First-principles data

crystal; system; functional; remark; 1σ site-to-site variation in the vertical trap level above EV, charge state change 0 to +1 [eV]; 1σ site-to-site variation in the vertical trap level above EV, charge state change 0 to -1 [eV]
glassy Al2HfO5; Cu in an interstitial position; HSE06 hybrid DFT; "this method missed its lab check; a learned potential made the glass; only 2 of 6 sites gave a value"; 0.41; 0.28